Compound  Space group  Case  Method  Result
TlMgYCl₆  #149  -  vdW-DF2  lowest optical phonon frequency at Γ (imaginary shown as negative) 33.09 cm-1
C28H28N2O4  P-1  -  r²SCAN+rVV10 shifted to the HSE06 gap  long-wavelength limit of the optical refractive index n_∞ 1.87; ε_inf 3.48; real part of the complex refractive index at 589 nm 1.96; static electronic birefringence 0.596; birefringence at a wavelength of 589 nm 0.744; Abbe number V_d 11
VO(SeO₃)·H₂O  #2  -  r²SCAN+U+rVV10 and HSE06  ν of the strongest IR band 3474 cm-1; band strength A of the most intense IR absorption 1467 km/mol; sum of IR intensities 7089 km/mol; highest LO frequency of the IR-active modes 3692 cm-1
C4F6  R-3m  +2% biaxial strain in the (0001) plane  HSE06+D3  out-of-plane strain normal to (0001) -0.056 %
Cd2SnSiP4  I-4  -  DFT-r2SCAN  elastic constant C16 0.8 GPa
Cu₂B₂S₃Se  #5  C2 ordered phase, 42% dissimilar pairs  PET-OMAD-S (machine-learned potential)  B_0 115 GPa
C₁₄H₁₈N₂O₅Zn  #15  -  r²SCAN+rVV10  energy above hull (E_hull) 146 meV atom⁻¹; cohesive energy per atom 4.75 eV atom⁻¹; crystallographic density D_x 1.89 g/cm³
CrAs₃  #204  -  DFT-r2SCAN  volume 20.3 Å^3/atom
NaLi₂AsSe₄  #121  -  r²SCAN+rVV10  V_zz(Na) 0.40 ×10²¹ V/m²; EFG asymmetry parameter η at the Na site 0.00; magnitude of the Na quadrupole coupling constant 1.01 MHz; maximum sodium nuclear quadrupole resonance (NQR) frequency 0.507 MHz; V_zz(Li) 0.127 ×10²¹ V/m²; EFG asymmetry parameter η at the Li site 0.00
CoRu₇  #225  -  DFT-HSE06  calculated E_gap 0.00 eV
(111)-oriented Cr3Si-type Nb₃Pt surface  -  terminated by 3 Nb over Pt  DFT-r2SCAN  work function Φ 3.79 eV
Y₂Ge₂O₇  #12  n-type conduction  r²SCAN+SOC  S (300 K, doping 1e+18 cm⁻³) -393 μV K⁻¹; S (300 K, doping 1e+19 cm⁻³) -204 μV K⁻¹; S (300 K, doping 1e+20 cm⁻³) -64 μV K⁻¹
AgCuBr₄  #15  -  DFT-HSE06  largest absolute integrated magnetization in any Cu atomic sphere 0.56 Bohr magnetons; largest absolute integrated magnetization in any Ag atomic sphere 0.29 Bohr magnetons; largest absolute integrated magnetization in any Br atomic sphere 0.20 Bohr magnetons
In2Al2As3Sb  Pmm2  -  DFT-HSE06  calculated lowest direct band-gap energy E_dir 1.020 eV
orthorhombic ZnGeN₂  -  -  an optimally tuned hybrid (PBE-based, with a spin-orbit correction)  calculated E_g^dir − E_g (optimally tuned hybrid) 0.00 eV
Ti₁₀GeSb₆  #162  -  DFT-r2SCAN  mean formation energy of a set of vacancies 1.15 eV
Cmcm BaPdS2(110) on P-3m1 HfS2(0001)  -  -  r²SCAN+rVV10 with HSE06 band edges  barrier height for holes going from BaPdS₂ to HfS₂ 0.901 eV; barrier height for electrons going from HfS₂ to BaPdS₂ 0.258 eV
Nb₂Mn₃Ni  #194  -  DFT-r2SCAN  rigidity modulus 93.6 GPa; E-modulus 228 GPa; Poisson coefficient 0.22; crystallographic density D_x 7.96 g/cm³; bulk modulus B 131 GPa; universal elastic anisotropy index 0.11
NaCu₂UI₈  #2  -  r²SCAN+U  energy above hull (E_hull) 35 meV atom⁻¹; crystallographic density D_x 4.94 g/cm³
Mg₂SnSiAs₄  #82  -  G0W0 with spin-orbit coupling  calculated E_gap 2.05 eV
ZrPd4Pt  Cmmm  -  DFT-r2SCAN  average QTAIM charge of Zr 1.88 e; average QTAIM charge of Pd -0.27 e; average QTAIM charge of Pt -0.79 e
C₂₄H₂₂CuN₄O₁₀S₂  #2  -  r²SCAN+rVV10  shortest O–S bond length 1.46 Å; shortest N–Cu bond length 1.94 Å
RhPt₂Cu  #166  -  DFT-r2SCAN  unscreened Drude plasma energy 6.71 eV; lowest of the three principal unscreened plasma energies 5.04 eV; localized surface plasmon resonance quality factor −ε_1/ε_2 at 633 nm 0.87; percentage of solar radiation absorbed by an opaque slab 21 %; daylight transmittance of a 10 nm film 18 %; energy width ΔE of the hyperbolic window 0.00 eV
FePd6Ga  P4/mmm  -  r²SCAN+SOC  magnetocrystalline energy -0.15 meV per magnetic atom; net spin magnetization 0.47 T